Calculated properties

1. Ti2Ge [No. 189], (10-11) surface: DFT (r2SCAN) surface formation energy 2.15 J/m^2
2. Sc2C3N6 [No. 167], (11-20) surface, top layer CN4, then 2 C: DFT (r2SCAN) surface formation energy 0.67 J/m^2